LDA gives Pd<sub>5</sub>Hg (C2/m) a net moment per formula unit of 0.00 μB. r2SCAN+rVV10 gives bulk Janus 2H-molybdenum sulfide selenide a total magnetic moment of 0.00 μB per formula unit. r2SCAN+rVV10 predicts that Cd4PS2Cl (I-4) has a net magnetic moment of 0.00 μB per formula unit. revTPSS predicts that beta-FeB (Pnma) has a net magnetic moment of 1.27 μB/formula unit.